Calculated properties

SnCdMgGeO₆ in R3, no. 146 by r²SCAN → volume of the unit cell (hexagonal axes, 30 atoms) 328.8 Å³